{"formula": "Cu₂SrGeS₄", "sg": "No. 154", "case": "Cu_Ge", "xc": "r2SCAN with HSE06 band edges", "(3-/2-) triple acceptor level above the valence band [eV]": 2.06, "(3-/2-) triple acceptor level below the conduction band [eV]": 0.33}
{"formula": "barium lanthanum platinum oxide BaLa₂PtO₅", "sg": "No. 127", "case": "V_Pt", "xc": "DD-RSH-CAM", "(2-/0) transition level above the valence band [eV]": 1.20, "(2-/0) transition level below the conduction band [eV]": 3.39}